First-principles data

## Hf2ZrN [Cmmm], under uniaxial strain of +2.4% in the [010] direction
DFT-PBEsol results
remark: without LO-TO splitting
top optical phonon: 627 cm⁻¹

## Ca0.892Mg0.108O [Fm-3m], random mixed crystal
DFT-HSE06 results
theoretical band gap: 5.47 eV

## K3CeTm3S8 [R-3m]
r²SCAN+rVV10 shifted to the HSE06 gap results
refractive index at long wavelengths: 2.16
electronic permittivity: 4.67
refractive index at 589 nm: 2.29
birefringence at long wavelengths: 0.173
birefringence at 589 nm: 0.243
onset of direct absorption at 1 per μm: 2.89 eV

## C10H16N2O3S4 [C2/c]
r²SCAN+rVV10 results
mean Bader basin volume (C): 9.6 Å³
mean Bader basin volume (H): 5.2 Å³
mean Bader basin volume (O): 15.3 Å³
mean Bader basin volume (N): 9.7 Å³
mean Bader basin volume (S): 27.1 Å³

## Sc3PtGa2Al3 [P-62m], neutral Sc-on-Al antisite, 27-atom cell
DFT-HSE06 results
remark: doubtful: the average over energy may be far from the value at the Fermi level itself, and can even change the other way
density of states within about 0.4 eV of the Fermi level: 0.223 states/eV per atom

## BaCuSF(100) [P4/nmm], thickness t = 12.1 Å
r²SCAN+D4+SOC results
surface ionization energy: 3.53 eV

## stannite Cu2HgGeS4 [I-42m], +1% biaxial strain in (110), no Poisson relaxation
PET-OMAD-S (machine-learned potential) results
remark: without LO-TO splitting
top optical phonon: 351 cm⁻¹

## α-KrF2 [I4/mmm], at 1.5 GPa
HSE06+D3 results
volume: 17.8 Å³ per atom

## Rb2YPuS4 [P2/m]
r²SCAN+rVV10 results
sizes of spin moments (with spin-orbit coupling, Pu): 4.54 μB
net spin moment (with spin-orbit coupling): 4.85 μB per formula unit

## LuPd [Cmcm]
DFT-PBEsol results
lowest optical phonon at the zone centre (negative if imaginary): 86.33 cm⁻¹

## GdIr2B2 [Fddd]
DFT-r2SCAN results
energy of formation: -0.82 eV per atom

## MnNiSi2 [P21]
DFT-r2SCAN results
remark: metallic, and in good metals electrons carry most of the heat
bulk over shear modulus: 1.68
longitudinal sound speed: 7.29 km/s
transverse sound speed: 4.20 km/s
mean sound speed: 4.66 km/s
Debye temperature: 619 K
minimum lattice thermal conductivity: 1.7 W/(m K)

## ScIrGe [Pnma]
DFT-r2SCAN results
electrons per atom (filled shells, Ge 4p): 3.1
band centre from the Fermi level (filled shells, Ge 4p): -3.93 eV

## MoSnTe4 [Cmc21]
DFT-HSE06 results
net moment: 0.23 μB per atom

## Mg3Cu2Tl [P4/mmm]
DFT-r2SCAN results
density: 6.156 g/cm³
mean distance to the nearest neighbour: 2.778 Å
mean distance from the Tl site to its 12 nearest neighbours: 3.237 Å

## MnAl2Po4 [I-42m]
r²SCAN+rVV10 shifted to the HSE06 gap results
refractive index at long wavelengths: 3.03
electronic permittivity: 9.18
refractive index at 589 nm: 3.43
birefringence at long wavelengths: 0.011
birefringence at 589 nm: 0.337
onset of direct absorption at 1 per μm: 1.22 eV

## Sr6P3N [R-3]
DFT-r2SCAN results
density: 3.31 g/cm³
energy above competing phases: 39 meV/atom
cohesive energy: 3.68 eV/atom

## ordered La2Se2.5S0.5 [Immm]
r²SCAN+rVV10 results
energy of formation: -2.27 eV per atom

## Ag2BeSnS4 [I-42m]
DFT-r2SCAN results
rms displacement along one axis at 298 K (Ag): 0.181 Å
rms displacement along one axis at 298 K (Be): 0.113 Å
rms displacement along one axis at 298 K (Sn): 0.101 Å
rms displacement along one axis at 298 K (S): 0.111 Å

## CsYZnBr6 [P312]
r²SCAN+rVV10 results
mean electron mass: 0.85 electron masses

## CuC4NH3I [P-1]
r²SCAN+rVV10 results
hole mass (at 7° from [110]): 1.7 m_e
hole mass (at 14° from a): 2.5 m_e
hole mass (normal to the ab plane): 17 m_e

## CaYZn2Al2 [P-3m1]
DFT-r2SCAN results
elastic constant (C11): 149 GPa
elastic constant (C12): 18.8 GPa
elastic constant (C13): 31.6 GPa
elastic constant (C33): 70.1 GPa
elastic constant (C44): 38.7 GPa
elastic constant (C14): 3.3 GPa

## LaSc2Zn [P4mm]
HSE03+SOC results
density of states within about 0.2 eV of the Fermi level: 1.282 states/eV per atom
mean Fermi velocity: 1.808 10⁵ m/s

## PdPbF6 [R-3], under biaxial strain of +2% in the (0001) plane
evGW0@r²SCAN results
theoretical smallest direct gap: 5.405 eV